## Sr2CaPd4As3 in P-4m2
DFT (r2SCAN) results
lightness (L*): 69
CIELAB a*: 6
CIELAB b*: 0.00
colour coordinate C* (CIELAB): 6

## Sc₄BiAsTe₂ in P2/m
DFT (r2SCAN) results
wavelength of the reflectance dip: 530 nm
dip reflectance: 33 %

## Zr₃C₂Sb in P6₃/mmc
DFT (r2SCAN) results
(ρλ)_max (worst transport axis): 32.0 ×10⁻¹⁶ Ω m²

## barium manganese carbide (BaMn₂C₂) in I4/mmm
DFT (r2SCAN) results
lightness (L*): 69
CIELAB a*: 4
CIELAB b*: 6
colour coordinate C* (CIELAB): 7

## lanthanum gold nitride (La₂AuN) in Cmcm
DFT (r2SCAN) results
closest La–N contact distance: 2.57 Å
dNN(Au–Au): 3.04 Å

## indium phosphide (InP), Re dopant on an In site (Re(In)), sublattice concentration 1/16
revTPSS results
calculated gap between the highest occupied and lowest unoccupied levels: 0.358 eV

## rubidium sodium phosphide (Rb₂NaP) in P6₃/mmc
r2SCAN+rVV10 results
VB1–VB2 splitting: 0.00 eV

## magnesium cadmium zinc oxide (MgCd₂ZnO₄) in P3m1
DFT (r2SCAN) results
lowest zone-centre optic mode frequency (negative when imaginary): 36.15 cm^-1
orientation-averaged phonon thermal conductivity at 300 K: 9.060 W/mK
lattice thermal conductivity perpendicular to the c axis at 300 K: 11.37 W/mK
κl,avg (300 K, no isotope scattering): 9.382 W/mK